{"compound": "CaMg14VO16", "space_group": "P4/mmm", "method": "r²SCAN+U", "3d-projected electron count per V site in the occupied bands": 3.6, "barycentre of the filled part of the V 3d band referenced to the valence band edge Ev [eV]": -1.04, "2p-projected electron count per O site in the occupied bands": 5.5, "barycentre of the filled part of the O 2p band referenced to the valence band edge Ev [eV]": -4.80}
{"compound": "MgHfPd6", "space_group": "P4/mmm", "method": "DFT (r2SCAN)", "5d-projected electron count per Hf site in the occupied bands": 2.7, "centroid of the occupied Hf 5d PDOS (EF = 0) [eV]": -3.06, "4d-projected electron count per Pd site in the occupied bands": 9.4, "centroid of the occupied Pd 4d PDOS (EF = 0) [eV]": -2.71}
{"compound": "Ac2MnInO6", "space_group": "C2/m, No. 12", "method": "r²SCAN+U", "3d-projected electron count per Mn site in the occupied bands": 4.9, "barycentre of the filled part of the Mn 3d band referenced to the valence band edge Ev [eV]": -4.06, "5s-projected electron count per In site in the occupied bands": 0.5, "barycentre of the filled part of the In 5s band referenced to the valence band edge Ev [eV]": -6.47, "5p-projected electron count per In site in the occupied bands": 0.6, "barycentre of the filled part of the In 5p band referenced to the valence band edge Ev [eV]": -4.59}
{"compound": "Ag9Au4Zn11", "space_group": "Cmmm, No. 65", "method": "DFT (r2SCAN)", "4d-projected electron count per Ag site in the occupied bands": 9.9, "centroid of the occupied Ag 4d PDOS (EF = 0) [eV]": -5.22, "5d-projected electron count per Au site in the occupied bands": 9.8, "centroid of the occupied Au 5d PDOS (EF = 0) [eV]": -5.12, "3d-projected electron count per Zn site in the occupied bands": 10, "centroid of the occupied Zn 3d PDOS (EF = 0) [eV]": -7.80}